Computed values

1. Cs$_{12}$CaHg$_{11}$Sb$_{12}$Se$_{36}$ (Cm): DFT-HSE06 cell volume 5010 Å³, number of atoms in the cell 144
2. AgPb$_3$ (Pm$\bar{3}$m): DFT-PBE unit-cell volume 113.9 Å³, number of formula units Z 1
3. Bi2GeSb2Te7 (P-3m1): rVV10 unit cell volume (12 atoms) 408.1 Å³
4. ordered AlP$_{0.25}$Sb$_{0.75}$ (Cm): PBE+D3 unit cell volume (16 atoms) 433.8 Å³
5. Mg$_2$Sb (P$\bar{3}$m1): r2SCAN+rVV10 unit-cell volume (6 atoms) 178.1 Å³
6. Na$_3$RhSn$_4$ (P4/mmm): r2SCAN+rVV10 unit cell volume (8 atoms) 178.3 Å³
7. CrMoF$_7$ (P$\bar{1}$): r2SCAN+U+rVV10 conventional cell volume 671.2 Å³, number of formula units Z 6
8. RaBaNi$_2$O$_6$ (P6$_3$/mmc): r2SCAN+U unit cell volume 260.0 Å³, number of atoms in the cell 20